Simulation summary

When LiS₄Cl (C2, No. 5) is calculated with r2SCAN+rVV10, the cell volume (Z = 4) is 637.9 Å³. We ran GGA-PBEsol on Ni₄PtPd₂Fe (Pmmm, No. 47) and found that its unit cell volume (Z = 1) is 98.10 Å³. When PbSe2O6 (P21/c) is calculated with WC, the unit cell volume (Z = 2) is 294.5 Å³. When ZnCdSSe (P6₃mc, No. 186) is calculated with Stillinger-Weber (force field), the cell volume is 190.6 Å³, the number of formula units Z is 2 and the volume per atom is 23.82 Å³. When Hg₄STe₃ (R3m, No. 160) is calculated with PET-MAD-S 1.6 (machine-learned potential), the unit cell volume (hexagonal axes, 24 atoms) is 795.5 Å³ and the volume per atom is 33.14 Å³. When gamma-PbCsI₃ (Pnma, No. 62) is calculated with r2SCAN+rVV10, the volume of the unit cell (20 atoms) is 939.0 Å³. When Ga₇Te₁₀ (R32, No. 155) is calculated with r²SCAN, the unit-cell volume (hexagonal axes, 102 atoms) is 3320 Å³. When pyrite-type RuS2 (Pa-3) is calculated with revTPSS, the cell volume (12 atoms) is 177.6 Å³. When CuBiSeO (P4/nmm, No. 129) is calculated with MACE-MPA-0 (machine-learned potential), the cell volume is 142.1 Å³, the number of formula units Z is 2 and the volume per atom is 17.77 Å³. When Ag2HgSnS2Se2 (P1) is calculated with GGA-PBEsol, the unit cell volume (8 atoms) is 204.4 Å³. When ZnHg₂CdS₄ (I4̄2m, No. 121) is calculated with GGA-PBEsol, the unit-cell volume (16 atoms) is 375.6 Å³ and the volume per atom is 23.48 Å³. When ZrV2N (Cmmm) is calculated with r²SCAN, the cell volume (8 atoms) is 107.1 Å³. When Ga₄Pd₄Ba₃ (I4̄3m, No. 217) is calculated with r²SCAN, the unit cell volume (22 atoms) is 519.4 Å³. We ran GGA-PBEsol on ZnGaAlO₄ (Imma, No. 74) and found that its volume of the unit cell (Z = 4) is 278.4 Å³ and its volume per atom is 9.943 Å³. We ran r2SCAN+U on MoLiP₂O₇ (P1, No. 1) and found that its unit-cell volume is 135.6 Å³ and its number of formula units Z is 1. We ran PET-OMat-S (machine-learned potential) on Si₃C₂Ge (Imm2, No. 44) and found that its unit cell volume is 160.2 Å³ and its number of atoms in the cell is 12. When Ba3Si2B6O16 (P-1) is calculated with r2SCAN+rVV10, the cell volume V (27 atoms) is 305.4 Å³. When PbPd₂Rb (R3̄m, No. 166) is calculated with r²SCAN, the unit cell volume (hexagonal axes) is 354.2 Å³, the number of atoms in the cell is 12 and the volume per atom is 29.52 Å³. When CsCl-type GaCo is calculated with r²SCAN, the conventional cell volume (Z = 1) is 23.19 Å³ and the volume per atom is 11.60 Å³. When InCs₆As₃ (P2₁/m, No. 11) is calculated with PET-OMat-S (machine-learned potential), the unit cell volume is 855.2 Å³ and the number of formula units Z is 2. We ran PET-OMAD-S (machine-learned potential) on AuBr (I4₁/amd, No. 141) and found that its conventional cell volume (Z = 8) is 443.7 Å³. We ran r2SCAN+SOC on A15 Mo₃Si (Pm3̄n, No. 223) and found that its unit cell volume is 116.6 Å³ and its number of atoms in the cell is 8. We ran rev-vdW-DF2 on CsNa2Au3Bi2 (R-3m) (remark: doubtful: it relaxed to a cell whose proportions differ from the given one's by over 8%) and found that its volume of the conventional unit cell (hexagonal axes, 24 atoms) is 699.1 Å³. When CrOF (Pmmn, No. 59) is calculated with r2SCAN+U+rVV10, the unit cell volume (Z = 2) is 64.26 Å³.